First-principles data

PET-OMat-S (machine-learned potential) predicts that La2Ag3AuSi4 in C222, #21 has a volume of 19.8 Å³/atom.
SG4 gives CdMg3Te4 in Pmm2 a lowest optical phonon at the zone centre (negative if imaginary) of 36.13 cm⁻¹, a mean electronic relative permittivity of 6.276 and a long-wavelength refractive index (mean over directions) of 2.505.
LDA+SOC predicts that SrMnPdAs2 in I-4m2, #119 has a net moment of 0.63 μB/atom.
r2SCAN+U gives Co2Ge3O8 in C2/m, #12 a distance to the next valence band of its spin of 0.00 eV.